Calculated properties

Q: What does r²SCAN+rVV10 give for Sn4Sb2TeSe (Fmm2)?
A: The states at Fermi level with spin-orbit coupling is 0.44 per eV per atom.

Q: What does r²SCAN give for Ir8In (I4/mmm)?
A: The absorption of a small sphere in water (400 to 700 nm) is 9.5 μm²/μm³ and the absorption of a small sphere in water (700 to 1350 nm) is 2.5 μm²/μm³.

Task: estimate the r²SCAN+rVV10 with HSE06 band edges result for an interstitial Cu atom (Cu_i) in NaCl-type RbH.
Answer: transition level above valence band (+3/+2) 0.11 eV, transition level below conduction band (+3/+2) 3.79 eV, transition level above valence band (+2/+1) 0.37 eV, transition level below conduction band (+2/+1) 3.54 eV, transition level above valence band (+1/0) 3.79 eV and transition level below conduction band (+1/0) 0.12 eV

Q: What does r²SCAN+rVV10 give for ScAlSe3 (Pnma) (600 K)?
A: The lattice thermal conductivity is 3.6 W/(m K), the isotopically pure lattice thermal conductivity is 3.6 W/(m K), the lattice thermal conductivity in 100 nm grains is 2.4 W/(m K), the lattice thermal diffusivity is 2.3 mm²/s, the isochoric heat capacity is 1.57 MJ/(m³ K) and the heat capacity weighted anharmonic linewidth percent of frequency is 2.3.

Q: What does HSE give for Sc3AsP2 (Pnma)?
A: The calculated band gap is 0.00 eV.

Task: estimate the r²SCAN+rVV10 result for Sn(SeO3)2 (R3).
Answer: electron mass (in the ab plane) 1.5 m_e and electron mass (along c) 1.3 m_e

Q: What does r²SCAN give for Ca6CuZn5 (Cmmm)?
A: The mean Bader basin volume (Ca) is 15.3 Å³, the mean Bader basin volume (Cu) is 31.9 Å³ and the mean Bader basin volume (Zn) is 32.8 Å³.

Q: What does r²SCAN give for Ca2Pd2Ga3 (C2/m)?
A: The elastic constant (C11) is 87.4 GPa, the elastic constant (C12) is 51.2 GPa, the elastic constant (C13) is 33.7 GPa, the elastic constant (C22) is 142 GPa, the elastic constant (C23) is 71.5 GPa and the elastic constant (C33) is 131 GPa.

Task: estimate the r²SCAN result for Cu15AuZn4 (P4/mmm).
Answer: volume 12.2 Å³/atom

Task: estimate the GGA-PBEsol result for Fe6Co2PtNi (P4mm).
Answer: lattice constant a 2.740 Å and lattice constant c 15.36 Å

Task: estimate the r²SCAN result for La2Pd5Cu5(010) (Cmmm).
Answer: surface energy 1.51 J/m2

Q: What does r²SCAN give for CaAgAu2Al2 (P-3m1)?
A: The width of hyperbolic range is 0.00 eV and the mean interband ε2 from 800 to 2500 nm is 33.

Q: What does GGA-PBEsol give for LiIO3 (P63) (-1% uniaxial strain along [0001])?
A: The mean transverse strain is 0.108 %.

Q: What does r²SCAN, under hydrostatic pressure give for Y2ScFe6Os3B6 (R-3m)?
A: The bulk modulus under hydrostatic pressure is 198 GPa.

Task: estimate the HSE result for CeCu6O8Br (Fm-3m).
Answer: sizes of the largest moments within atomic spheres (Cu) 0.71 μB

Task: estimate the r²SCAN+U result for V4OF11 (P1).
Answer: magnetisation 0.41 T

Q: What does r²SCAN give for L12 TiPt3 (Pm-3m) (on the lattice of HfPt3)?
A: The lowest optical phonon at the zone centre (negative if imaginary) is 79.81 cm⁻¹.

Task: estimate the r²SCAN result for B2NP (I-42d) (-2% uniaxial strain along [100]).
Answer: volume 8.5 Å³/atom

Q: What does r²SCAN+SOC give for Cs3TcH8 (I-42m)?
A: The valence spin splitting is 0.00 meV and the conduction spin splitting is 0.00 meV.

Q: What does r²SCAN+rVV10 give for rock salt TiC (Fm-3m) (non-spin-polarized)?
A: The density is 4.93 g/cm³, the cohesive energy is 7.33 eV/atom and the states at Fermi level is 0.124 per eV per atom.
When TiC (Fm-3m) is measured, the density is 4.9 g/cm³ (whisker). When TiC (rock salt, Fm-3m) is measured, the cohesive energy is 7.3 eV per atom.

Q: What does r²SCAN give for Rh2CrSn (P4/mmm)?
A: The colour CIELAB (L*) is 78, the colour CIELAB (a*) is -1, the colour CIELAB (b*) is 4 and the colour CIELAB (C*) is 5.

Task: estimate the r²SCAN+U result for MnPuF6 (Fm-3m).
Answer: distance to the next valence band of its spin 0.51 eV

Q: What does r²SCAN with HSE06 band edges give for a HfSi2/Si(100) stack, with interfacial Ga (remark: this method failed a lab check: a barrier's change on adding atoms)?
A: The electron barrier is 0.457 eV and the hole barrier is 0.662 eV.

Q: What does r²SCAN+rVV10 with HSE06 band edges give for Fm-3m NaBr(100) on Fm-3m GeTe(100)?
A: The valence offset (film less substrate) is -2.95 eV and the conduction offset (film less substrate) is 2.10 eV.